Calculated properties

tetragonal Sr2SiO3Cl2 (I4/m) by DFT-r2SCAN → electron density of states mass 0.48 m_e, effective density of conduction states at 300 K 8.2e+18 per cm³, distance to the next conduction band 0.97 eV, hole mass 6.0 m_e, hole density of states mass 8.8 m_e, effective density of valence states at 300 K 6.6e+20 per cm³
cubic NiPaF6 (Fm-3m) by r2SCAN+U → electron density of states mass 45 m_e, effective density of conduction states at 300 K 7.5e+21 per cm³, distance to the next conduction band of its spin 0.00 eV, distance to the conduction bottom of the other spin 0.24 eV, hole density of states mass 34 m_e, effective density of valence states at 300 K 4.9e+21 per cm³
monoclinic ZnCr2O6 (C2/m) by r2SCAN+U → electron density of states mass 13 m_e, effective density of conduction states at 300 K 1.2e+21 per cm³, distance to the next conduction band of its spin 0.01 eV, hole mass 2.8 m_e, hole density of states mass 3.8 m_e, effective density of valence states at 300 K 1.8e+20 per cm³
elpasolite-type K2LiFeF6 (Fm-3m) by r2SCAN+U → electron density of states mass 25 m_e, effective density of conduction states at 300 K 3.1e+21 per cm³, distance to the next conduction band of its spin 0.00 eV, hole mass 2.9 m_e, hole density of states mass 4.6 m_e, effective density of valence states at 300 K 2.5e+20 per cm³
CaAc2H8 (Immm) by DFT-r2SCAN → electron density of states mass 1.1 m_e, effective density of conduction states at 300 K 2.9e+19 per cm³, distance to the next conduction band 2.07 eV, hole mass 0.60 m_e, hole density of states mass 1.2 m_e, effective density of valence states at 300 K 3.3e+19 per cm³
triclinic PdSn(BO3)2 (P-1) by DFT-r2SCAN → electron density of states mass 4.2 m_e, effective density of conduction states at 300 K 2.2e+20 per cm³, distance to the next conduction band 2.30 eV, hole mass 9.7 m_e, hole density of states mass 14 m_e, effective density of valence states at 300 K 1.3e+21 per cm³
cubic MgZrRhIn (F-43m) by DFT-r2SCAN → electron density of states mass 1.8 m_e, effective density of conduction states at 300 K 6.2e+19 per cm³, distance to the next conduction band 1.21 eV, hole mass 0.97 m_e, hole density of states mass 4.5 m_e, effective density of valence states at 300 K 2.4e+20 per cm³
rhombohedral Ba2YTaS6 (R-3m) by r2SCAN+rVV10 → electron density of states mass 0.37 m_e, effective density of conduction states at 300 K 5.7e+18 per cm³, distance to the next conduction band 0.45 eV, hole mass 0.91 m_e, hole density of states mass 1.0 m_e, effective density of valence states at 300 K 2.5e+19 per cm³
trigonal Li2CeCl6 (P-31c) by r2SCAN+rVV10 → electron density of states mass 48 m_e, effective density of conduction states at 300 K 8.3e+21 per cm³, distance to the next conduction band 0.00 eV, hole mass 4.4 m_e, hole density of states mass 8.6 m_e, effective density of valence states at 300 K 6.4e+20 per cm³
hexagonal CsVI3 (P63/mmc) by r2SCAN+U+rVV10 → electron density of states mass 3.3 m_e, effective density of conduction states at 300 K 1.5e+20 per cm³, distance to the next conduction band of its spin 0.00 eV, hole mass 4.6 m_e, hole density of states mass 6.8 m_e, effective density of valence states at 300 K 4.4e+20 per cm³
cubic CuAmF6 (Fm-3m) by DFT-r2SCAN → electron density of states mass 3.6 m_e, effective density of conduction states at 300 K 1.7e+20 per cm³, distance to the next conduction band of its spin 0.65 eV, distance to the conduction bottom of the other spin 2.60 eV, hole mass 2.8 m_e, hole density of states mass 4.1 m_e
monoclinic TbMoO4Cl (C2/m) by DFT-r2SCAN → electron density of states mass 1.5 m_e, effective density of conduction states at 300 K 4.6e+19 per cm³, distance to the next conduction band 0.36 eV, hole mass 1.7 m_e, hole density of states mass 9.7 m_e, effective density of valence states at 300 K 7.6e+20 per cm³
monoclinic HgCrF5 (C2/c) by r2SCAN+U → electron density of states mass 0.72 m_e, effective density of conduction states at 300 K 1.5e+19 per cm³, distance to the next conduction band of its spin 1.24 eV, hole mass 38 m_e, hole density of states mass 26 m_e, effective density of valence states at 300 K 3.3e+21 per cm³
monoclinic Cu(NH3)2CO3 (P21/c) by r2SCAN+rVV10 → electron density of states mass 27 m_e, effective density of conduction states at 300 K 3.6e+21 per cm³, distance to the next conduction band of its spin 0.00 eV, hole mass 20 m_e, hole density of states mass 18 m_e, effective density of valence states at 300 K 2e+21 per cm³
double perovskite Sr2LuNbO6 by DFT-r2SCAN → electron density of states mass 1.1 m_e, effective density of conduction states at 300 K 2.7e+19 per cm³, distance to the next conduction band 0.04 eV, hole mass 2.6 m_e, hole density of states mass 3.9 m_e, effective density of valence states at 300 K 2e+20 per cm³
triclinic Sr2FeN2 (P-1) by DFT-r2SCAN → electron density of states mass 3.4 m_e, effective density of conduction states at 300 K 1.6e+20 per cm³, distance to the next conduction band of its spin 0.71 eV, distance to the conduction bottom of the other spin 0.62 eV, hole mass 3.9 m_e, hole density of states mass 4.5 m_e
LaYTe3 (Cmcm) by r2SCAN+rVV10 → electron density of states mass 0.62 m_e, effective density of conduction states at 300 K 1.2e+19 per cm³, distance to the next conduction band 0.46 eV, hole mass 0.46 m_e, hole density of states mass 0.53 m_e, effective density of valence states at 300 K 9.8e+18 per cm³
monoclinic KNdP4O12 (P21) by DFT-r2SCAN → electron density of states mass 0.58 m_e, effective density of conduction states at 300 K 1.1e+19 per cm³, distance to the next conduction band 0.38 eV, hole mass 6.0 m_e, hole density of states mass 8.9 m_e, effective density of valence states at 300 K 6.7e+20 per cm³
Mn2PtO6 (P321) by r2SCAN+U → electron density of states mass 2.2 m_e, effective density of conduction states at 300 K 8.4e+19 per cm³, distance to the next conduction band of its spin 0.05 eV, distance to the conduction bottom of the other spin 0.23 eV, hole mass 6.1 m_e, hole density of states mass 6.0 m_e
monoclinic KAu(N3)4 (C2/c) by DFT-r2SCAN → electron density of states mass 6.3 m_e, effective density of conduction states at 300 K 4e+20 per cm³, distance to the next conduction band 0.00 eV, hole mass 6.5 m_e, hole density of states mass 12 m_e, effective density of valence states at 300 K 1e+21 per cm³
rhombohedral MnGe(SO4)3 (R3c) by r2SCAN+U → electron density of states mass 0.47 m_e, effective density of conduction states at 300 K 8.2e+18 per cm³, distance to the next conduction band of its spin 2.76 eV, hole density of states mass 29 m_e, effective density of valence states at 300 K 3.9e+21 per cm³, distance to the next valence band of its spin 0.00 eV
monoclinic FeSO4·4H2O (P21/c) by r2SCAN+U+rVV10 → electron density of states mass 13 m_e, effective density of conduction states at 300 K 1.1e+21 per cm³, distance to the next conduction band of its spin 0.00 eV, hole density of states mass 27 m_e, effective density of valence states at 300 K 3.5e+21 per cm³, distance to the next valence band of its spin 0.00 eV
triclinic Li3Y2MnS6 (P-1) by DFT-r2SCAN → electron density of states mass 1.6 m_e, effective density of conduction states at 300 K 5.3e+19 per cm³, distance to the next conduction band of its spin 1.96 eV, distance to the conduction bottom of the other spin 1.21 eV, hole mass 1.4 m_e, hole density of states mass 1.9 m_e
orthorhombic Fr2CrSe2 (Ibam) by r2SCAN+rVV10 → electron density of states mass 9.9 m_e, effective density of conduction states at 300 K 7.9e+20 per cm³, distance to the next conduction band of its spin 0.46 eV, hole mass 7.9 m_e, hole density of states mass 8.6 m_e, effective density of valence states at 300 K 6.3e+20 per cm³
CaMnSe2 (P-3m1) by DFT-r2SCAN → electron density of states mass 1.2 m_e, effective density of conduction states at 300 K 3.3e+19 per cm³, distance to the next conduction band of its spin 0.00 eV, hole mass 1.0 m_e, hole density of states mass 2.1 m_e, effective density of valence states at 300 K 7.7e+19 per cm³
monoclinic Na4NiPd3O8 (C2/m) by r2SCAN+U → electron density of states mass 0.72 m_e, effective density of conduction states at 300 K 1.5e+19 per cm³, distance to the next conduction band of its spin 0.15 eV, hole mass 3.0 m_e, hole density of states mass 5.2 m_e, effective density of valence states at 300 K 3e+20 per cm³
PuH2Br (R-3m) by r2SCAN+rVV10 → electron density of states mass 17 m_e, effective density of conduction states at 300 K 1.7e+21 per cm³, distance to the next conduction band of its spin 0.00 eV, hole mass 48 m_e, hole density of states mass 28 m_e, effective density of valence states at 300 K 3.7e+21 per cm³
triclinic BiCuO(AsO4) (P-1) by DFT-r2SCAN → electron density of states mass 7.8 m_e, effective density of conduction states at 300 K 5.5e+20 per cm³, distance to the next conduction band of its spin 0.01 eV, hole mass 16 m_e, hole density of states mass 10 m_e, effective density of valence states at 300 K 8.4e+20 per cm³
rhombohedral AgCoSe2 (R3m) by DFT-r2SCAN → electron density of states mass 1.2 m_e, effective density of conduction states at 300 K 3.3e+19 per cm³, distance to the next conduction band 1.41 eV, hole mass 1.4 m_e, hole density of states mass 2.3 m_e, effective density of valence states at 300 K 8.5e+19 per cm³
NaIn(BF4)2 (P-3) by DFT-r2SCAN → electron density of states mass 1.1 m_e, effective density of conduction states at 300 K 3e+19 per cm³, distance to the next conduction band 0.91 eV, hole mass 5.7 m_e, hole density of states mass 11 m_e, effective density of valence states at 300 K 9.5e+20 per cm³
monoclinic Cu3Ti2Nb2O12 (C2/m) by DFT-r2SCAN → electron density of states mass 2.8 m_e, effective density of conduction states at 300 K 1.2e+20 per cm³, distance to the next conduction band of its spin 0.12 eV, hole mass 2.7 m_e, hole density of states mass 3.5 m_e, effective density of valence states at 300 K 1.6e+20 per cm³
monoclinic Rb3La2PuTe6 (C2/m) by r2SCAN+rVV10 → electron density of states mass 13 m_e, effective density of conduction states at 300 K 1.1e+21 per cm³, distance to the next conduction band of its spin 0.00 eV, distance to the conduction bottom of the other spin 0.75 eV, hole mass 4.0 m_e, hole density of states mass 1.8 m_e